Within SevenNet-l3i5 (machine-learned potential), Sn2GeC [P-4m2] is found to have a cell volume V of 89.32 Å³, a number of atoms in the cell of 4 and a volume per atom of 22.33 Å³.

Within MACE-MPA-0 (machine-learned potential), orthorhombic TiNbO4 [Cmmm] is found to have a cell volume V (Z = 2) of 138.3 Å³ and a volume per atom of 11.52 Å³.

Within r²SCAN, Zr3Pd4Ge4 [Immm] is found to have a cell volume V (22 atoms) of 374.7 Å³.

monoclinic Co2SnTa4Se12 [C2/m] was studied in r²SCAN+rVV10, where its cell volume V (Z = 2) equals 849.3 Å³ and its volume per atom equals 22.35 Å³.

Within r²SCAN+D3(BJ), Be2Zn2Se3Te [Pmm2] is found to have a cell volume V (8 atoms) of 166.6 Å³ and a volume per atom of 20.83 Å³.

MgCd3S2Se2 [R3m] was studied in HSE06, where its cell volume V (hexagonal axes) equals 503.4 Å³ and its number of atoms in the cell equals 24.

Within HISS+SOC, orthorhombic MgTe2 (magnesium ditelluride) [Pnnm] is found to have a cell volume V (Z = 2) of 181.0 Å³.

Within HSE06, hexagonal Ti3Te4 [P63/m] is found to have a cell volume V of 362.8 Å³, a number of atoms in the cell of 14 and a volume per atom of 25.91 Å³.

orthorhombic Hf2TaGe6 [C222] was studied in PBEsol, where its cell volume V equals 300.3 Å³ and its number of atoms in the cell equals 18.

orthorhombic Ti2HfSn [Cmcm] was studied in optB88-vdW, where its cell volume V (Z = 4) equals 305.3 Å³.

rhombohedral Se4O9 [R-3] was studied in vdW-DF3-opt1, where its cell volume V (hexagonal axes) equals 966.0 Å³, its number of atoms in the cell equals 78 and its volume per atom equals 12.38 Å³.

rhombohedral SnZn3Se3Te [R3m] was studied in HSE06, where its cell volume V (hexagonal axes, Z = 3) equals 668.5 Å³ and its volume per atom equals 27.86 Å³.

trigonal In2GaAsSb2 [P3m1] was studied in PBE, where its cell volume V equals 192.2 Å³ and its number of formula units Z equals 1.

ZnCd3As8 [P-3m1] was studied in MACE-MPA-0 (machine-learned potential), where its cell volume V (12 atoms) equals 269.1 Å³.

cubic cerium(IV) oxide was studied in CHGNet 0.3.0 (machine-learned potential), where its cell volume V equals 163.3 Å³ and its number of formula units Z equals 4.

tetragonal NiRh3 [I4/mmm] was studied in r²SCAN, where its cell volume V (Z = 2) equals 104.6 Å³.